Calculated properties

monoclinic As2 K3 S8 Sm1 (space group C2/c) / r²SCAN0 / formation energy from the elements: -1.15 eV/atom
orthorhombic B4 Rh2 Ta1 (space group Immm), under uniaxial strain of +1.5% in the [001] direction / SOGGA11 / V/N: 9.7 A^3/atom
triclinic Ag1 Cl8 Co2 Cs1 (space group P1) / HSE06 / calculated direct band gap: 1.71 eV
orthorhombic Ca1 Cu1 La1 Se1 Te2 (space group Cmcm) / r²SCAN+rVV10 / splitting of the top two valence bands: 0.08 eV